orthorhombic In2TeS (Ima2) | MACE-MPA-0 (machine-learned potential) (remark: doubtful: it relaxed to a cell whose proportions differ from the given one's by over 8%) | cell volume V: 514.9 Å³ | number of formula units Z: 4 | volume per atom: 32.18 Å³